Li2AgGe (space group No. 166) | HSE06 with spin–orbit coupling | thermoelectric power of the undoped crystal at room temperature: 3 uV/K | thermoelectric power of the undoped crystal at 600 K: 6 uV/K | thermoelectric power of the undoped crystal at 900 K: 9 uV/K
TaV6Ru5 (space group No. 71) | r2SCAN meta-GGA | Ru spin moment magnitude (with SOC): 0.14 μ_B | net spin moment with SOC: 2.14 μB per formula unit
SrMg4In4 (space group No. 137) | r2SCAN meta-GGA | hyperbolic bandwidth: 0.00 eV | mean ε2 over 800–2500 nm (interband only, no Drude term): 54
CuHgO2 (space group No. 12), start: HSE06 | spin-polarised G₀W₀@HSE06 (with r²SCAN+U's spin-orbit coupling added) | HSE06+G0W0 band gap with spin-orbit coupling: 2.99 eV | conduction band edge spin splitting (HSE06+G0W0 with SOC): 0.00 eV | offset of the lowest unoccupied d level above the conduction band edge from HSE06-based G₀W₀ including spin-orbit coupling: 0.53 eV
CaPd6Ge4 (space group No. 187) | r2SCAN meta-GGA | shear modulus: 45.2 GPa | tensile modulus: 123 GPa | ν: 0.36 | mass per unit volume: 8.92 g cm⁻³ | bulk modulus (K): 142 GPa | universal anisotropy factor A_U: 0.17
La2YAlO6 (space group No. 36) | r²SCAN+rVV10 | mass per unit volume: 5.58 g cm⁻³ | energy relative to competing phases: 62 meV atom⁻¹ | E_coh per atom: 7.06 eV atom⁻¹
Sc4RhGa2Al (space group R-3m) | r2SCAN meta-GGA | elastic stiffness C11: 161 GPa | elastic stiffness C12: 71.4 GPa | elastic stiffness C13: 52.0 GPa | elastic stiffness C33: 190 GPa | elastic stiffness C44: 37.7 GPa | elastic stiffness C14: -20.8 GPa
L12 ScAl3 | DFT (PBEsol) | B_0: 92 GPa; vs lab value: bulk modulus = 99 GPa (L1_2, 298 K)
Gd2H4Te (space group No. 166) | r2SCAN meta-GGA | Gd spin moment magnitude (with SOC): 6.84 μ_B
C18H12MnN2O4 (space group No. 2) | r²SCAN+rVV10 | ΔE_hull: 203 meV atom⁻¹ | E_coh per atom: 5.42 eV atom⁻¹ | mass per unit volume: 1.59 g cm⁻³
ordered Zr0.5Ti0.5Se2 (space group No. 10), -1% uniaxial strain along [010] | rVV10 | lowest zone-center optical phonon frequency (negative if imaginary): -80.68 cm⁻¹
Y4Ni3MnO12 (space group No. 2) | r²SCAN+U | shear modulus: 90.9 GPa | tensile modulus: 236 GPa | ν: 0.30 | mass per unit volume: 6.03 g cm⁻³ | bulk modulus (K): 192 GPa | universal anisotropy factor A_U: 0.17